DFT results

| Formula | Space group | Theory | Result |
|---|---|---|---|
| zirconium niobium nitride Zr3NbN4 | No. 123 | r2SCAN+D3(BJ)-ATM | unit cell volume (8 atoms) 93.31 Å³ |
| yttrium oxytungstate | No. 136 | GGA-PBE | unit cell volume (18 atoms) 248.0 Å³ |
| yttrium silver telluride YAgTe2 | No. 113 | r2SCAN+rVV10 | unit cell volume 234.5 Å³; number of atoms in the cell 8 |
| C3H9ClSn | No. 11 | HSE06+D3 | unit cell volume 339.1 Å³; number of atoms in the cell 28; volume per atom 12.11 Å³ |
| Ti6Fe7 | R-3 | r2SCAN meta-GGA | conventional cell volume (hexagonal axes, Z = 6) 985.9 Å³; volume per atom 12.64 Å³ |
| lithium tungsten fluoride LiWF6 | No. 2 | r2SCAN+U | conventional cell volume 102.7 Å³; number of formula units Z 1; volume per atom 12.84 Å³ |
| tetragonal double perovskite Sr2CdWO6 | No. 87 | r2SCAN+rVV10 | volume of the conventional unit cell (Z = 2) 269.8 Å³ |
| barium niobium oxide Ba13Nb14O42 | No. 2 | r2SCAN meta-GGA | unit-cell volume (Z = 1) 955.0 Å³ |
| lead lanthanum telluride PbLa2Te4 | No. 122 | r2SCAN+rVV10 | unit cell volume (28 atoms) 917.0 Å³ |
| Zr-Ru-Ga compound Zr2RuGa3 | No. 194 | r2SCAN meta-GGA | unit cell volume (12 atoms) 200.2 Å³ |
| scandium silver hafnium sulfide ScAgHfS4 | No. 74 | PET-OMAD-S (machine-learned potential) | conventional cell volume (Z = 4) 590.9 Å³ |
| Cl2 F4 Fe1 Pb2 | No. 139 | r2SCAN meta-GGA | unit cell volume 331.7 Å³; number of atoms in the cell 18 |
| Co-Pt-Ni compound Co4PtNi8 | No. 12 | GGA-PBEsol | conventional cell volume 281.0 Å³; number of atoms in the cell 26 |
| LiBaSrO6I | R3 | GGA-PBEsol | cell volume V (hexagonal axes, Z = 3) 387.3 Å³ |
| B2 In1 N1 Sb2 | No. 8 | r2SCAN meta-GGA | unit cell volume 226.9 Å³; number of atoms in the cell 12 |
| Al1 As4 B2 Ga1 | No. 38 | OFR2 | cell volume V 287.5 Å³; number of formula units Z 2 |